First-principles data

## Sc₃PdAl₁₂ [P4/mmm]
r²SCAN results
absorption of a small sphere in water (400 to 700 nm): 11 μm²/μm³
absorption of a small sphere in water (700 to 1350 nm): 3.4 μm²/μm³

## Sr₂CrMoO₆ [P2₁/c]
r2SCAN+U results
electrons per atom (filled shells, Cr 3d): 4.1
band centre from the valence band top (filled shells, Cr 3d): -3.11 eV
electrons per atom (filled shells, Mo 4d): 3.6
band centre from the valence band top (filled shells, Mo 4d): -5.18 eV
electrons per atom (filled shells, O 2p): 5.1
band centre from the valence band top (filled shells, O 2p): -3.95 eV